Formula, Symmetry, Theory, Result
SrCuP2, "Cmcm, orthorhombic", r2SCAN, n(Cu 3d) per atom summed over filled states 9.7; occupied Cu 3d band centre relative to E_F -3.59 eV; n(P 3p) per atom summed over filled states 4.0; occupied P 3p band centre relative to E_F -3.53 eV
SrCeNi2Ge4, "Amm2, orthorhombic", r2SCAN, n(Ge 4s) per atom summed over filled states 1.4; occupied Ge 4s band centre relative to E_F -8.73 eV; n(Ge 4p) per atom summed over filled states 3.0; occupied Ge 4p band centre relative to E_F -2.95 eV
TiCu4Zn, "F-43m, cubic", r2SCAN, n(Ti 3d) per atom summed over filled states 3.0; occupied Ti 3d band centre relative to E_F -1.94 eV; n(Cu 3d) per atom summed over filled states 9.7; occupied Cu 3d band centre relative to E_F -3.36 eV; n(Zn 3d) per atom summed over filled states 10; occupied Zn 3d band centre relative to E_F -7.37 eV
C12H16N2O2S, P-1, r2SCAN+rVV10, n(C 2p) per atom summed over filled states 2.9; band center ε_2p − E_VBM of occupied C states -4.33 eV; n(H 1s) per atom summed over filled states 0.7; band center ε_1s − E_VBM of occupied H states -5.11 eV; n(O 2p) per atom summed over filled states 4.8; band center ε_2p − E_VBM of occupied O states -3.58 eV
LiHfPd6, P4/mmm, r2SCAN, n(Hf 5d) per atom summed over filled states 2.7; occupied Hf 5d band centre relative to E_F -3.15 eV; n(Pd 4d) per atom summed over filled states 9.3; occupied Pd 4d band centre relative to E_F -2.70 eV
CuNi3Se8, C2/m, r2SCAN, n(Cu 3d) per atom summed over filled states 9.5; occupied Cu 3d band centre relative to E_F -3.58 eV; n(Ni 3d) per atom summed over filled states 8.6; occupied Ni 3d band centre relative to E_F -2.77 eV; n(Se 4p) per atom summed over filled states 4.3; occupied Se 4p band centre relative to E_F -3.70 eV
BaIrGa4, "Pmma, orthorhombic", r2SCAN, n(Ba 5p) per atom summed over filled states 5.9; occupied Ba 5p band centre relative to E_F -13.56 eV; n(Ir 5d) per atom summed over filled states 8.1; occupied Ir 5d band centre relative to E_F -3.17 eV; n(Ga 4s) per atom summed over filled states 1.2; occupied Ga 4s band centre relative to E_F -6.14 eV
K2Na2Sb2F10·3H2O, "Cmcm, orthorhombic", r2SCAN, n(O 2p) per atom summed over filled states 5.0; band center ε_2p − E_VBM of occupied O states -3.66 eV; n(H 1s) per atom summed over filled states 0.4; band center ε_1s − E_VBM of occupied H states -6.96 eV; n(F 2p) per atom summed over filled states 5.7; band center ε_2p − E_VBM of occupied F states -3.35 eV
NbIBr3Cl, P-1, r2SCAN+rVV10, n(Nb 4d) per atom summed over filled states 3.7; n(I 5p) per atom summed over filled states 5.0; band center ε_5p − E_VBM of occupied I states -1.32 eV; n(Br 4p) per atom summed over filled states 5.2; band center ε_4p − E_VBM of occupied Br states -1.94 eV; n(Cl 3p) per atom summed over filled states 5.3
MnAuTe4, "P2/m, monoclinic", r2SCAN+rVV10, n(Te 5p) per atom summed over filled states 4.3; occupied Te 5p band centre relative to E_F -3.11 eV
C11H7ClN4O, P-1, r2SCAN+rVV10, n(N 2p) per atom summed over filled states 3.3; band center ε_2p − E_VBM of occupied N states -4.53 eV; n(Cl 3p) per atom summed over filled states 5.0; band center ε_3p − E_VBM of occupied Cl states -3.59 eV
BaMg2Ag2, "I4/mmm, tetragonal", r2SCAN, n(Ba 5p) per atom summed over filled states 6.0; occupied Ba 5p band centre relative to E_F -13.98 eV; n(Ag 4d) per atom summed over filled states 9.9; occupied Ag 4d band centre relative to E_F -5.12 eV
FeTi3V2(PO4)6, "R3, rhombohedral", r2SCAN+U, n(P 3p) per atom summed over filled states 1.0; band center ε_3p − E_VBM of occupied P states -7.81 eV; n(O 2p) per atom summed over filled states 5.0; band center ε_2p − E_VBM of occupied O states -5.58 eV
TiPdIn, "P63/mmc, hexagonal", r2SCAN, n(Ti 3d) per atom summed over filled states 2.8; occupied Ti 3d band centre relative to E_F -1.62 eV; n(Pd 4d) per atom summed over filled states 9.3; occupied Pd 4d band centre relative to E_F -3.62 eV; n(In 5s) per atom summed over filled states 1.2; occupied In 5s band centre relative to E_F -6.34 eV
PbUO2(SeO3)2, "Pmc21, orthorhombic", r2SCAN, n(U 5f) per atom summed over filled states 2.5; band center ε_5f − E_VBM of occupied U states -2.01 eV; n(Se 4p) per atom summed over filled states 2.1; band center ε_4p − E_VBM of occupied Se states -4.66 eV; n(O 2p) per atom summed over filled states 4.7; band center ε_2p − E_VBM of occupied O states -2.58 eV
TaCrGaC, "P63mc, hexagonal", r2SCAN, n(Ta 5d) per atom summed over filled states 3.9; occupied Ta 5d band centre relative to E_F -3.47 eV; n(Cr 3d) per atom summed over filled states 5.0; occupied Cr 3d band centre relative to E_F -2.57 eV; n(Ga 4s) per atom summed over filled states 1.2; occupied Ga 4s band centre relative to E_F -6.47 eV
Rb2SiAs2, "Ibam, orthorhombic", r2SCAN+rVV10, n(Rb 4p) per atom summed over filled states 6.0; band center ε_4p − E_VBM of occupied Rb states -12.11 eV; n(Si 3p) per atom summed over filled states 2.5; n(As 4s) per atom summed over filled states 1.7; band center ε_4s − E_VBM of occupied As states -10.11 eV; n(As 4p) per atom summed over filled states 4.1
LiPaU2S4, P2/m, r2SCAN, n(Pa 6d) per atom summed over filled states 2.8; n(Pa 5f) per atom summed over filled states 1.8; occupied Pa 5f band centre relative to E_F -1.35 eV; n(U 6d) per atom summed over filled states 2.5; n(U 5f) per atom summed over filled states 3.0; occupied U 5f band centre relative to E_F -0.78 eV
HfTiZnGa, "I-4m2, tetragonal", r2SCAN, n(Hf 5d) per atom summed over filled states 3.4; occupied Hf 5d band centre relative to E_F -2.12 eV; n(Ti 3d) per atom summed over filled states 3.0; occupied Ti 3d band centre relative to E_F -1.46 eV; n(Zn 3d) per atom summed over filled states 9.9; occupied Zn 3d band centre relative to E_F -7.42 eV
La2Rh3ZnGe4, "P-4m2, tetragonal", r2SCAN, n(La 5d) per atom summed over filled states 2.2; occupied La 5d band centre relative to E_F -2.54 eV; n(La 4f) per atom summed over filled states 0.2; occupied La 4f band centre relative to E_F -1.72 eV; n(Rh 4d) per atom summed over filled states 8.4; occupied Rh 4d band centre relative to E_F -2.52 eV
Zr5Pb3As, "P63/mcm, hexagonal", r2SCAN, n(Zr 4d) per atom summed over filled states 3.1; occupied Zr 4d band centre relative to E_F -1.86 eV; n(Pb 6s) per atom summed over filled states 1.4; occupied Pb 6s band centre relative to E_F -9.24 eV; n(Pb 6p) per atom summed over filled states 2.9; occupied Pb 6p band centre relative to E_F -2.62 eV
ScPd3Al2, "P4/mmm, tetragonal", r2SCAN, n(Sc 3d) per atom summed over filled states 1.8; occupied Sc 3d band centre relative to E_F -2.14 eV; n(Pd 4d) per atom summed over filled states 9.3; occupied Pd 4d band centre relative to E_F -3.97 eV; n(Al 3p) per atom summed over filled states 2.2; occupied Al 3p band centre relative to E_F -4.15 eV
La8ZnGa2, C2/m, r2SCAN, n(Ga 4s) per atom summed over filled states 1.2; occupied Ga 4s band centre relative to E_F -5.85 eV; n(Ga 4p) per atom summed over filled states 2.1; occupied Ga 4p band centre relative to E_F -1.38 eV
VFeGe, Ima2, r2SCAN, n(V 3d) per atom summed over filled states 4.0; occupied V 3d band centre relative to E_F -2.01 eV; n(Fe 3d) per atom summed over filled states 6.8; occupied Fe 3d band centre relative to E_F -2.81 eV; n(Ge 4s) per atom summed over filled states 1.4; occupied Ge 4s band centre relative to E_F -9.92 eV
Fe2O(CO3)2, "P21/c, monoclinic", r2SCAN+U, n(Fe 3d) per atom summed over filled states 5.7; band center ε_3d − E_VBM of occupied Fe states -5.00 eV; n(C 2p) per atom summed over filled states 1.4; band center ε_2p − E_VBM of occupied C states -6.09 eV; n(O 2p) per atom summed over filled states 4.8; band center ε_2p − E_VBM of occupied O states -3.13 eV
KBaI2Br, Cmcm, r2SCAN+rVV10, n(Br 4p) per atom summed over filled states 5.8; band center ε_4p − E_VBM of occupied Br states -1.60 eV
CaLa2Ni6Pt3, R-3m, r2SCAN, n(Pt 5d) per atom summed over filled states 9.1; occupied Pt 5d band centre relative to E_F -3.53 eV
Sc2PtSn, "P21/m, monoclinic", r2SCAN, n(Sn 5p) per atom summed over filled states 3.4; occupied Sn 5p band centre relative to E_F -2.75 eV
Ra4Mn3AmO12, "R-3m, rhombohedral", r2SCAN+U, n(Mn 3d) per atom summed over filled states 4.8; band center ε_3d − E_VBM of occupied Mn states -4.08 eV; n(Am 6d) per atom summed over filled states 1.6; band center ε_6d − E_VBM of occupied Am states -3.61 eV; n(Am 5f) per atom summed over filled states 5.9; band center ε_5f − E_VBM of occupied Am states -1.14 eV
Ti4NbRu5, "P4/mmm, tetragonal", r2SCAN, n(Ti 3d) per atom summed over filled states 2.7; occupied Ti 3d band centre relative to E_F -2.92 eV; n(Nb 4d) per atom summed over filled states 4.1; occupied Nb 4d band centre relative to E_F -3.42 eV; n(Ru 4d) per atom summed over filled states 7.4; occupied Ru 4d band centre relative to E_F -3.27 eV
Sm2Ru3Ge5, "Ibam, orthorhombic", r2SCAN, n(Sm 5d) per atom summed over filled states 2.2; occupied Sm 5d band centre relative to E_F -2.81 eV; n(Ru 4d) per atom summed over filled states 7.5; occupied Ru 4d band centre relative to E_F -2.48 eV; n(Ge 4s) per atom summed over filled states 1.3; occupied Ge 4s band centre relative to E_F -9.13 eV
LaIr2GaSi, "I4mm, tetragonal", r2SCAN, n(La 5d) per atom summed over filled states 2.1; occupied La 5d band centre relative to E_F -2.99 eV; n(La 4f) per atom summed over filled states 0.2; occupied La 4f band centre relative to E_F -2.23 eV; n(Ir 5d) per atom summed over filled states 8.0; occupied Ir 5d band centre relative to E_F -3.18 eV